First-principles data

| crystal | symmetry | system | theory | remark | result |
|---|---|---|---|---|---|
| 3C-silicon carbide | - | holes | r2SCAN + SOC | - | Seebeck coefficient at 300 K (doping 1e+18 per cm³) 636 μV/K; Seebeck coefficient at 300 K (doping 1e+19 per cm³) 438 μV/K; Seebeck coefficient at 300 K (doping 1e+20 per cm³) 244 μV/K; Seebeck coefficient at 300 K (doping 1e+21 per cm³) 78 μV/K |
| LiLa2HO3 | Immm | holes | r2SCAN + SOC | - | Seebeck coefficient at 300 K (doping 1e+18 per cm³) 579 μV/K; Seebeck coefficient at 300 K (doping 1e+19 per cm³) 381 μV/K; Seebeck coefficient at 300 K (doping 1e+20 per cm³) 183 μV/K; Seebeck coefficient at 300 K (doping 1e+21 per cm³) 32 μV/K |
| PbFCl-type neodymium oxychloride | - | holes | r2SCAN + SOC | - | Seebeck coefficient at 300 K (doping 1e+18 per cm³) 756 μV/K; Seebeck coefficient at 300 K (doping 1e+19 per cm³) 558 μV/K; Seebeck coefficient at 300 K (doping 1e+20 per cm³) 365 μV/K; Seebeck coefficient at 300 K (doping 1e+21 per cm³) 188 μV/K |
| Cu4Al | P213 | holes | HSE06 + SOC | - | Seebeck coefficient at 300 K (doping 1e+18 per cm³) 1 μV/K; Seebeck coefficient at 300 K (doping 1e+19 per cm³) 1 μV/K; Seebeck coefficient at 300 K (doping 1e+20 per cm³) 1 μV/K; Seebeck coefficient at 300 K (doping 1e+21 per cm³) 2 μV/K |
| molybdenum sulfide selenide | P-3m1 | holes | r2SCAN + SOC | The undoped crystal's own electrons and holes change the coefficient by 10 μV/K or more up to 10¹⁹ per cm³ at 900 K, and the second set's often at heavier doping and lower temperature too. Those values hang on the gap, and on giving electrons and holes the same relaxation time. r2SCAN usually makes a gap too narrow. HSE06 gives these bands a gap of 1.29 eV | Seebeck coefficient at 300 K (doping 1e+18 per cm³) 500 μV/K; Seebeck coefficient at 300 K (doping 1e+19 per cm³) 304 μV/K; Seebeck coefficient at 300 K (doping 1e+20 per cm³) 127 μV/K; Seebeck coefficient at 300 K (doping 1e+21 per cm³) 18 μV/K |
| LiSrBS3 | Pnma | electrons | HSE06 + SOC | - | Seebeck coefficient at 300 K (doping 1e+18 per cm³) -510 μV/K; Seebeck coefficient at 300 K (doping 1e+19 per cm³) -314 μV/K; Seebeck coefficient at 300 K (doping 1e+20 per cm³) -140 μV/K; Seebeck coefficient at 300 K (doping 1e+21 per cm³) -51 μV/K |
| CuAlZrS4 | Imma | electrons | r2SCAN + SOC | The undoped crystal's own electrons and holes change the coefficient by 10 μV/K or more up to 10¹⁸ per cm³ at 300 K, up to 10¹⁹ at 600 K and up to 10¹⁹ at 900 K, and the second set's often at heavier doping and lower temperature too. Those values hang on the gap, and on giving electrons and holes the same relaxation time. r2SCAN usually makes a gap too narrow. HSE06 gives these bands a gap of 0.86 eV | Seebeck coefficient at 300 K (doping 1e+18 per cm³) -299 μV/K; Seebeck coefficient at 300 K (doping 1e+19 per cm³) -139 μV/K; Seebeck coefficient at 300 K (doping 1e+20 per cm³) -49 μV/K |
| Ba2YInTe5 | Cmc21 | electrons | r2SCAN + SOC | The undoped crystal's own electrons and holes change the coefficient by 10 μV/K or more up to 10¹⁸ per cm³ at 900 K, and the second set's often at heavier doping and lower temperature too. Those values hang on the gap, and on giving electrons and holes the same relaxation time. r2SCAN usually makes a gap too narrow. HSE06 gives these bands a gap of 1.14 eV | Seebeck coefficient at 300 K (doping 1e+18 per cm³) -359 μV/K; Seebeck coefficient at 300 K (doping 1e+19 per cm³) -180 μV/K; Seebeck coefficient at 300 K (doping 1e+20 per cm³) -65 μV/K |
| Sr5Bi2O2 | P4/mmm | holes | r2SCAN + SOC | The undoped crystal's own electrons and holes change the coefficient by 10 μV/K or more up to 10¹⁸ per cm³ at 600 K and up to 10¹⁹ at 900 K, and the second set's often at heavier doping and lower temperature too. Those values hang on the gap, and on giving electrons and holes the same relaxation time. r2SCAN usually makes a gap too narrow. HSE06 gives these bands a gap of 0.63 eV | Seebeck coefficient at 300 K (doping 1e+18 per cm³) 295 μV/K; Seebeck coefficient at 300 K (doping 1e+19 per cm³) 130 μV/K; Seebeck coefficient at 300 K (doping 1e+20 per cm³) 61 μV/K |
| SrBiF5 | C2/c | electrons | HSE06 + SOC | - | Seebeck coefficient at 300 K (doping 1e+18 per cm³) -699 μV/K; Seebeck coefficient at 300 K (doping 1e+19 per cm³) -500 μV/K; Seebeck coefficient at 300 K (doping 1e+20 per cm³) -302 μV/K; Seebeck coefficient at 300 K (doping 1e+21 per cm³) -110 μV/K |
| B3 zinc oxide | - | holes | r2SCAN + SOC | The undoped crystal's own electrons and holes change the coefficient by 10 μV/K or more up to 10¹⁸ per cm³ at 900 K, and the second set's often at heavier doping and lower temperature too. Those values hang on the gap, and on giving electrons and holes the same relaxation time. r2SCAN usually makes a gap too narrow. HSE06 gives these bands a gap of 2.39 eV | Seebeck coefficient at 300 K (doping 1e+18 per cm³) 662 μV/K; Seebeck coefficient at 300 K (doping 1e+19 per cm³) 465 μV/K; Seebeck coefficient at 300 K (doping 1e+20 per cm³) 275 μV/K; Seebeck coefficient at 300 K (doping 1e+21 per cm³) 111 μV/K |
| Rb2ZnH4 | Pnma | electrons | r2SCAN + SOC | - | Seebeck coefficient at 300 K (doping 1e+18 per cm³) -564 μV/K; Seebeck coefficient at 300 K (doping 1e+19 per cm³) -368 μV/K; Seebeck coefficient at 300 K (doping 1e+20 per cm³) -186 μV/K; Seebeck coefficient at 300 K (doping 1e+21 per cm³) -49 μV/K |
| PtSnS | Pca21 | holes | r2SCAN + SOC | The undoped crystal's own electrons and holes change the coefficient by 10 μV/K or more up to 10¹⁹ per cm³ at 900 K, and the second set's often at heavier doping and lower temperature too. Those values hang on the gap, and on giving electrons and holes the same relaxation time. r2SCAN usually makes a gap too narrow. HSE06 gives these bands a gap of 1.03 eV | Seebeck coefficient at 300 K (doping 1e+18 per cm³) 579 μV/K; Seebeck coefficient at 300 K (doping 1e+19 per cm³) 383 μV/K; Seebeck coefficient at 300 K (doping 1e+20 per cm³) 205 μV/K; Seebeck coefficient at 300 K (doping 1e+21 per cm³) 68 μV/K |
| Zr2NiAs2 | P63/mmc | holes | r2SCAN + SOC | The undoped crystal's own electrons and holes change the coefficient by 10 μV/K or more up to 10²¹ per cm³ at 300 K, up to 10²¹ at 600 K and up to 10²¹ at 900 K, and the second set's often at heavier doping and lower temperature too. Those values, of which some even have their sign reversed, hang on the overlap, and on giving electrons and holes the same relaxation time. r2SCAN can close a real gap. HSE06 gives these bands no gap | Seebeck coefficient at 300 K (doping 1e+18 per cm³) -16 μV/K; Seebeck coefficient at 300 K (doping 1e+19 per cm³) -16 μV/K; Seebeck coefficient at 300 K (doping 1e+20 per cm³) -15 μV/K |
| Ca6HfS8 | Fm-3m | holes | r2SCAN + SOC | - | Seebeck coefficient at 300 K (doping 1e+18 per cm³) 569 μV/K; Seebeck coefficient at 300 K (doping 1e+19 per cm³) 372 μV/K; Seebeck coefficient at 300 K (doping 1e+20 per cm³) 188 μV/K; Seebeck coefficient at 300 K (doping 1e+21 per cm³) 75 μV/K |
| Pb3SnTe4 | P4/mmm | holes | HSE06 + SOC | - | Seebeck coefficient at 300 K (doping 1e+18 per cm³) 56 μV/K; Seebeck coefficient at 300 K (doping 1e+19 per cm³) 109 μV/K; Seebeck coefficient at 300 K (doping 1e+20 per cm³) 82 μV/K; Seebeck coefficient at 300 K (doping 1e+21 per cm³) 38 μV/K |
| indium monotelluride | R-3m | electrons | HSE06 + SOC | - | Seebeck coefficient at 300 K (doping 1e+18 per cm³) -433 μV/K; Seebeck coefficient at 300 K (doping 1e+19 per cm³) -240 μV/K; Seebeck coefficient at 300 K (doping 1e+20 per cm³) -83 μV/K; Seebeck coefficient at 300 K (doping 1e+21 per cm³) -20 μV/K |
| Ba3GeS5 | Pnma | holes | HSE06 + SOC | - | Seebeck coefficient at 300 K (doping 1e+18 per cm³) 605 μV/K; Seebeck coefficient at 300 K (doping 1e+19 per cm³) 408 μV/K; Seebeck coefficient at 300 K (doping 1e+20 per cm³) 227 μV/K; Seebeck coefficient at 300 K (doping 1e+21 per cm³) 90 μV/K |
| HfS2 | P21/m | holes | r2SCAN + SOC | - | Seebeck coefficient at 300 K (doping 1e+18 per cm³) 522 μV/K; Seebeck coefficient at 300 K (doping 1e+19 per cm³) 327 μV/K; Seebeck coefficient at 300 K (doping 1e+20 per cm³) 157 μV/K; Seebeck coefficient at 300 K (doping 1e+21 per cm³) 77 μV/K |
| TmH3 | P-3c1 | holes | r2SCAN + SOC | The undoped crystal's own electrons and holes change the coefficient by 10 μV/K or more up to 10¹⁹ per cm³ at 300 K, up to 10²⁰ at 600 K and up to 10²⁰ at 900 K, and the second set's often at heavier doping and lower temperature too. Those values hang on the gap, and on giving electrons and holes the same relaxation time. r2SCAN can close a real gap. In the DFT code and without spin-orbit coupling, HSE06 gives these bands a gap of 0.12 eV | Seebeck coefficient at 300 K (doping 1e+18 per cm³) 6 μV/K; Seebeck coefficient at 300 K (doping 1e+19 per cm³) 21 μV/K; Seebeck coefficient at 300 K (doping 1e+20 per cm³) 45 μV/K |
| erbium phosphide | Fm-3m | holes | hybrid DFT (HSE06) | - | Seebeck coefficient at 300 K (doping 1e+18 per cm³) -6 μV/K; Seebeck coefficient at 300 K (doping 1e+19 per cm³) -6 μV/K; Seebeck coefficient at 300 K (doping 1e+20 per cm³) -5 μV/K; Seebeck coefficient at 300 K (doping 1e+21 per cm³) 14 μV/K |
| CaYCuSe3 | Cmcm | holes | HSE06 + SOC | - | Seebeck coefficient at 300 K (doping 1e+18 per cm³) 448 μV/K; Seebeck coefficient at 300 K (doping 1e+19 per cm³) 257 μV/K; Seebeck coefficient at 300 K (doping 1e+20 per cm³) 111 μV/K; Seebeck coefficient at 300 K (doping 1e+21 per cm³) 38 μV/K |
| Mg2OS | Pmmn | electrons | r2SCAN + SOC | - | Seebeck coefficient at 300 K (doping 1e+18 per cm³) -430 μV/K; Seebeck coefficient at 300 K (doping 1e+19 per cm³) -238 μV/K; Seebeck coefficient at 300 K (doping 1e+20 per cm³) -86 μV/K; Seebeck coefficient at 300 K (doping 1e+21 per cm³) -27 μV/K |
| BaAu2GeSe2S2 | C2 | holes | HSE06 + SOC | - | Seebeck coefficient at 300 K (doping 1e+18 per cm³) 417 μV/K; Seebeck coefficient at 300 K (doping 1e+19 per cm³) 223 μV/K; Seebeck coefficient at 300 K (doping 1e+20 per cm³) 71 μV/K |